DFT results

* Na2HgO2(001)/AgInTe2(001) junction: r²SCAN+rVV10 work of separation 0.23 J/m², shortest distance across 2.69 Å, interface dipole -1.23 eV
* GeVO4 (Cmmm, orthorhombic): r²SCAN+U largest spin moment within a sphere 0.79 μB
* K3P6N11 (P4_132, cubic), substitutional carbon on the nitrogen site (C_N), site 8c at 0.2 0.2 0.2: r²SCAN with HSE06 band edges transition level above valence band (+1/0) 0.53 eV, transition level below conduction band (+1/0) 4.87 eV, transition level above valence band (0/-1) 2.01 eV, transition level below conduction band (0/-1) 3.38 eV
* V2RhC (P63/mmc): r2SCAN unscreened plasma energy of free electrons 4.52 eV, least unscreened plasma energy over polarisations 3.92 eV, lowest plasmon 11.85 eV, plasmonic quality −ε1/ε2 at 633 nm 0.28, sunlight absorbed by an opaque piece 33 %, daylight through a 10 nm film 14 %
* Sc3RuC4 (Immm): PBEsol net magnetic moment 0.0 μB per atom
* monoclinic ZrO2 (P21/c), Sr on Zr's site next to Ta on Zr's site: HSE06 (remark: shallow levels aren't counted) lowest stable charge -2 e
* alpha-copper(II) iodate: r²SCAN+U+rVV10 largest atomic moment 0.74 μB, magnetisation 0.00 T, lead of parallel spins over the best other order -1 meV per magnetic atom
* C10H18Br2N4Te2Sn (P-1, triclinic): rVV10 mean electron effective mass 1.95 electron masses
* Pt3Hg5 (Cmmm, orthorhombic): r²SCAN+rVV10 density of states within about 0.2 eV of the Fermi level 0.270 states/eV per atom
* AuU(PO4)2 (C2/m, monoclinic): HSE06 calculated band gap 2.5 eV
* Ca8PdSn2 (C2/m, monoclinic): r2SCAN mean Bader charge (Ca) 1.18 e, mean Bader charge (Pd) -3.85 e, mean Bader charge (Sn) -2.80 e
* discandium carbide (Sc2C) (P-3m1, trigonal): r²SCAN+rVV10 net magnetic moment 0.0 μB per atom